First-principles data

Al5AsSb4 (R3m), at a pressure of 2 GPa / DFT-PBEsol (remark: without LO-TO splitting) / top zone-centre optical mode: 366 1/cm
LiNbO3-type ZnGeO3 (R3c), Li_Zn defect / r²SCAN with HSE06 band edges (remark: further charges may be stable) / emission bandwidth at 300 K for electron capture by a center of charge 0: 0.57 eV
Ni4Pd3Co2 (C2/m) / PET-OMat-S (machine-learned potential) / G_Hill: 73.88 GPa / Hill Young's modulus EH: 194.8 GPa / νH: 0.318 / polycrystalline longitudinal sound velocity: 5.269 km s⁻¹ / speed of sound (shear waves, polycrystal): 2.722 km s⁻¹ / Debye characteristic temperature from elastic data: 391.6 K
Bi7TlO8Cl8 (P4mm), (102) facet / r²SCAN+rVV10 / surface energy σ: 0.49 J m-2
NaAlH3 (Imm2) / DFT-r2SCAN / ΔE(VB1–VB2): 2.44 eV
LiTaO3(10−10)/CuAu(101) interface / r²SCAN+rVV10 (remark: this method failed a lab check: a work of adhesion's change between two substrates) / work of separation W_sep: 0.73 J m-2 / work of adhesion (capped at twice the metal surface energy): 0.73 J m-2 / contact angle (CA): 119 deg
NiPSe (P213) / DFT-r2SCAN / average atomic basin volume of nickel from Bader analysis: 10.9 Å^3 / average atomic basin volume of phosphorus from Bader analysis: 16.1 Å^3 / average atomic basin volume of selenium from Bader analysis: 19.3 Å^3
ThSiSe (I4/mmm) / HSE12s / calculated E_gap: 0.00 eV